Simulation summary

Pb2TeI2 (P-3m1, No. 164), carriers: electrons by a calculation of masses (PBEsol's bands fitted to HSE06's, with spin-orbit coupling) → HSE06 conduction-band effective mass in the light-mass direction 0.14 m_0, m_e* (HSE06, heaviest direction) 5.03 m_0, electron density-of-states effective mass (HSE06) 0.36 m_0, assured m*_DOS,e (HSE06) 0.36 m_0, HSE06 conduction-band complexity factor 2.2, assured Fermi surface complexity factor for electrons from HSE06 2.2
Mg5SrSb4 (P-3m1, No. 164), carriers: electrons by a calculation of masses (PBEsol's bands fitted to HSE06's, without spin-orbit coupling) → HSE06 conduction-band effective mass in the light-mass direction 0.23 m_0, m_e* (HSE06, heaviest direction) 1.02 m_0, electron density-of-states effective mass (HSE06) 1.44 m_0, assured m*_DOS,e (HSE06) 1.44 m_0, HSE06 conduction-band complexity factor 10.1, assured Fermi surface complexity factor for electrons from HSE06 10.1
Cd2SbI (I-42d), carriers: electrons by a calculation of masses (PBEsol's bands fitted to HSE06's, with spin-orbit coupling) → HSE06 conduction-band effective mass in the light-mass direction 0.12 m_0, m_e* (HSE06, heaviest direction) 0.12 m_0, electron density-of-states effective mass (HSE06) 0.11 m_0, assured m*_DOS,e (HSE06) 0.11 m_0, HSE06 conduction-band complexity factor 0.9, assured Fermi surface complexity factor for electrons from HSE06 0.9
InTlI2 (Fm-3m, No. 225), carriers: electrons by a calculation of masses (PBEsol's bands fitted to HSE06's, with spin-orbit coupling) → HSE06 conduction-band effective mass in the light-mass direction 0.27 m_0, m_e* (HSE06, heaviest direction) 0.27 m_0, electron density-of-states effective mass (HSE06) 0.26 m_0, assured m*_DOS,e (HSE06) 0.26 m_0, HSE06 conduction-band complexity factor 0.9, assured Fermi surface complexity factor for electrons from HSE06 0.9